Computed values

## RuCu2 (Cmcm, #63)
MACE-MPA-0 (machine-learned potential) results
cell volume V: 152.1 Å³
number of formula units Z: 4

## Rb2CrO4 (Pnma, #62)
r2SCAN+U results
cell volume V (28 atoms): 518.6 Å³

## Sc2InAlN4 (Pm, #6)
LAK results
cell volume V: 111.3 Å³
number of formula units Z: 1

## Sc2Hf2N3 (C2/m, #12)
r2SCAN results
cell volume V (Z = 2): 185.2 Å³